DFT results

## NaHfPd6 in P4/mmm
r2SCAN results
unit cell volume: 126.7 Å³
number of atoms in the cell: 8
volume per atom: 15.84 Å³

## Sr3Rh7Zn2 in R-3m
r2SCAN results
unit cell volume (hexagonal axes): 650.9 Å³
number of formula units Z: 3
volume per atom: 18.08 Å³

## CuGePS in R3m
PBEsol results
unit cell volume (hexagonal axes): 221.2 Å³
number of formula units Z: 3

## intermetallic Zr2IrZn in Fm-3m
r2SCAN results
unit cell volume (16 atoms): 290.4 Å³

## BaAg2U2S7 in I4/mmm
r²SCAN+rVV10 results
unit cell volume (24 atoms): 564.2 Å³

## ordered Mg0.25Cd0.75O in Pm-3m
PBE results
unit cell volume (8 atoms): 103.3 Å³

## sodium lanthanum zirconium oxide NaLaZr2O6 in I-42m
MACE-MPA-0 (machine-learned potential) results
unit cell volume (20 atoms): 279.0 Å³

## Mg2Ba2P2O in I4/mmm
AM05 results
unit cell volume: 308.2 Å³
number of atoms in the cell: 14